Simulation summary

Q: What does r2SCAN+SOC give for IrRh₆Cd (space group P4/mmm, no. 123)?
A: The cell volume (Z = 1) is 115.2 Å³.

Task: estimate the PET-OMat-S (machine-learned potential) result for Mn4Al3Ge (space group P4/mmm) (remark: doubtful: it relaxed to a cell whose proportions differ from the given one's by over 8%).
Answer: cell volume 101.1 Å³ and number of atoms in the cell 8

Q: What does r²SCAN give for Mn4Fe2Sb3 (space group P-4m2)?
A: The cell volume (18 atoms) is 321.5 Å³.

Task: estimate the GGA-PBE result for GaP.
Answer: cell volume (Z = 4) 166.7 Å³

Task: estimate the r²SCAN result for BaMo3O10 (space group P21/c).
Answer: cell volume (Z = 4) 776.7 Å³

Task: estimate the GGA-PBEsol result for Al₄BAs₃Sb₂ (space group Cm, no. 8).
Answer: cell volume (20 atoms) 461.6 Å³ and volume per atom 23.08 Å³

Q: What does PBE+D3(BJ) give for InGaSe2 (space group P3m1)?
A: The cell volume is 213.5 Å³ and the number of atoms in the cell is 8.

Task: estimate the GGA-PBEsol result for TiRu₂MoN₄ (space group P-3m1, no. 164).
Answer: cell volume (Z = 1) 77.58 Å³ and volume per atom 9.697 Å³